Calculated properties

crystal & case & theory & pairing energy (energy released on pairing) for E$_{F}$ at midgap [eV] & pairing energy (energy released on pairing) for E$_{F}$ at the CBM [eV] & pairing energy (energy released on pairing) for neutral defects [eV] \\
\hline
ferroelectric orthorhombic HfO$_{2}$ & Al-Si pair (AlHf–SiHf) & DFT-HSE06 & 0.72 & 0.38 & 0.69 \\